We ran r2SCAN+SOC on holes in HfPtBa2O6 (Fm-3m, #225) and found that its Seebeck coefficient at 300 K (doping 1e+18 per cm³) is 703 μV/K, its Seebeck coefficient at 300 K (doping 1e+19 per cm³) is 505 μV/K, its Seebeck coefficient at 300 K (doping 1e+20 per cm³) is 309 μV/K and its Seebeck coefficient at 300 K (doping 1e+21 per cm³) is 133 μV/K.